Computed values

Crystal & Symmetry & Functional & Remark & Result \\
\hline
InTe & P63/mmc & PBE+D3(BJ) & - & unit cell volume (Z = 4) 283.4 Å³; volume per atom 35.43 Å³ \\
tetragonal CuSnO2 & P4mm, No. 99 & PBE+D3(BJ) & - & cell volume 62.18 Å³; number of atoms in the cell 4 \\
Y3Pa2Ir3 & P63/mcm & r2SCAN & - & conventional cell volume (16 atoms) 366.7 Å³; volume per atom 22.92 Å³ \\
tetragonal TaNbO5 & I4mm, No. 107 & PET-OMAD-S (machine-learned potential) & - & cell volume 263.5 Å³; number of atoms in the cell 14; volume per atom 18.82 Å³ \\
hexagonal ordered Mg0.5Zn1.5Pt & P6/mmm, No. 191 & HISS & - & volume of the unit cell 97.55 Å³; number of atoms in the cell 6 \\
hexagonal Ni2InSb & P-6m2, No. 187 & HSE06 & - & unit cell volume (Z = 1) 67.87 Å³ \\
monoclinic IrPtCo2Ni4Si8 & Cm, No. 8 & GFN1-xTB (tight binding) & doubtful: it relaxed to a cell whose proportions differ from the given one's by over 8% & unit cell volume 444.0 Å³; number of formula units Z 2 \\
cubic Pt7Sn & Fm-3m, No. 225 & PET-MAD-S 1.6 (machine-learned potential) & - & cell volume V 506.8 Å³; number of formula units Z 4 \\
Sr4CaO5 & I4/m & HSEsol & - & volume of the unit cell (20 atoms) 319.8 Å³ \\
hexagonal LiBaAs & P-6m2, No. 187 & SevenNet-0 (machine-learned potential) & - & volume of the conventional unit cell 84.01 Å³; number of formula units Z 1 \\
chalcopyrite BeSiN2 & - & HISS & - & cell volume V 130.8 Å³; number of formula units Z 4; volume per atom 8.176 Å³ \\
NbVF6 & I4/mmm & r2SCAN & - & conventional cell volume (16 atoms) 259.7 Å³; volume per atom 16.23 Å³ \\
orthorhombic TlGaSeTe & Fmmm, No. 69 & MACE-MPA-0 (machine-learned potential) & - & volume of the conventional unit cell (Z = 8) 982.5 Å³; volume per atom 30.70 Å³ \\
tetragonal U2Fe2Sn & P4/mbm, No. 127 & r2SCAN & - & unit cell volume 188.3 Å³; number of atoms in the cell 10 \\
trigonal Si5Ge6C & P3m1, No. 156 & PET-OMat-S (machine-learned potential) & - & cell volume V 245.0 Å³; number of formula units Z 1 \\
monoclinic Ba3NiRuO6 & C2/c, No. 15 & PBE+U & - & cell volume V (Z = 4) 689.9 Å³; volume per atom 15.68 Å³ \\